r2SCAN-L run on tetragonal In₅AlNi₂Ir₄ (#139) finished: unit-cell volume = 384.1 Å³, number of formula units Z = 2
SevenNet-l3i5 (machine-learned potential) run on orthorhombic Cd₄Se₃Te (#65) finished: volume of the conventional unit cell = 399.2 Å³, number of formula units Z = 2
r2SCAN+U run on rhombohedral Fe₃CuLi₄O₈ (#166) finished: volume of the unit cell (hexagonal axes) = 432.5 Å³, number of formula units Z = 3, volume per atom = 9.010 Å³
DFT-r2SCAN run on monoclinic CuRb₄O₄ (#8) finished: unit cell volume = 363.4 Å³, number of atoms in the cell = 18, volume per atom = 20.19 Å³
DFT-r2SCAN run on cubic OsBaO₃ (#221) finished: volume of the unit cell = 65.30 Å³, number of formula units Z = 1, volume per atom = 13.06 Å³
r2SCAN+SOC run on orthorhombic Cu₅Ag (#65) finished: volume of the conventional unit cell (Z = 2) = 149.3 Å³, volume per atom = 12.44 Å³
r2SCAN+U+rVV10 run on Rb2NiMnBr6 (Fm-3m) finished: volume of the unit cell = 1134 Å³, number of formula units Z = 4, volume per atom = 28.36 Å³
DFT-PBEsol run on m-hafnia finished: cell volume = 137.5 Å³, number of formula units Z = 4, volume per atom = 11.46 Å³
r2SCAN+rVV10 run on Ti2STe3 (Pm) finished: unit cell volume (6 atoms) = 155.2 Å³
DFT-HSE06 run on rhombohedral Al₄NiRu₂ (#166) finished: cell volume (hexagonal axes, Z = 3) = 291.7 Å³
DFT-r2SCAN run on tetragonal PdCo (#141) finished: cell volume V = 105.4 Å³, number of atoms in the cell = 8
r2SCAN+rVV10 run on cubic Pb₃SrS₄ (#221) finished: volume of the conventional unit cell (8 atoms) = 212.0 Å³
DFT-r2SCAN run on orthorhombic Zn₄CeSr (#44) finished: unit cell volume = 269.4 Å³, number of atoms in the cell = 12
DFT (LDA) run on tetragonal TiHoGe (#129) finished: volume of the conventional unit cell = 116.2 Å³, number of formula units Z = 2, volume per atom = 19.37 Å³
HSE12s run on monoclinic Zn₂Sn₂AsBiSb₂ (#5) finished: volume of the conventional unit cell = 491.9 Å³, number of atoms in the cell = 16, volume per atom = 30.75 Å³
SevenNet-l3i5 (machine-learned potential) run on rhombohedral In₃ScO₆ (#146) finished: unit cell volume (hexagonal axes) = 388.1 Å³, number of formula units Z = 3, volume per atom = 12.94 Å³